First-principles data

CoGa2TiO6 (space group #146) / r2SCAN+U / occupation n_3d per Ti atom 1.8 / VBM-referenced center of mass of the occupied Ti 3d partial DOS -3.77 eV / occupation n_2p per O atom 5.0 / VBM-referenced center of mass of the occupied O 2p partial DOS -3.15 eV
Zr3TiAs2P2 (space group #156) / r²SCAN / average net Bader charge per Zr atom 1.68 e / average net Bader charge per Ti atom 1.49 e / average net Bader charge per As atom -1.44 e / average net Bader charge per P atom -1.82 e